First-principles data

tungsten titanium oxide WTiO<sub>4</sub> [Cmmm] by MACE-MPA-0 (machine-learned potential) (remark: doubtful: it relaxed to a cell whose proportions differ from the given one's by over 8%) → unit cell volume (12 atoms) 138.7 Å³
Ag<sub>2</sub>SnS<sub>2</sub>Te [Cmc2<sub>1</sub>] by r²SCANh → unit cell volume 654.1 Å³, number of formula units Z 4
2H delafossite copper indium oxide by GGA-PBE → unit cell volume 113.9 Å³, number of formula units Z 2
HfAu<sub>4</sub> intermetallic [I4/m] by MS1 → unit cell volume 172.4 Å³, number of atoms in the cell 10
Y3LuSb2Te2 [Cm] by PET-OMAD-S (machine-learned potential) → unit cell volume 448.7 Å³, number of atoms in the cell 16
beta-germanium monotelluride by PBEsol+SOC → unit cell volume (Z = 4) 206.9 Å³
SnSi<sub>2</sub>C<sub>3</sub> [P3m1] by r²SCAN+D3(BJ) → unit cell volume (6 atoms) 72.58 Å³, volume per atom 12.10 Å³
strontium gold tin germanide SrAuSn<sub>2</sub>Ge [I4mm] by BEEF-vdW → unit cell volume (Z = 2) 270.7 Å³
fcc tungsten by GFN1-xTB (tight binding) → unit cell volume 67.42 Å³, number of atoms in the cell 4
yttrium nickel platinum silicide Y<sub>2</sub>Ni<sub>3</sub>PtSi<sub>4</sub> [P-4m2] by r²SCAN → unit cell volume 151.7 Å³, number of formula units Z 1
Yb<sub>4</sub>Ge<sub>3</sub>O<sub>9</sub>F<sub>6</sub> [Cmcm] by r²SCAN → unit cell volume 1104 Å³, number of atoms in the cell 88
CsRbAu<sub>2</sub> intermetallic [P4/mmm] by r²SCAN → unit cell volume 147.9 Å³, number of formula units Z 1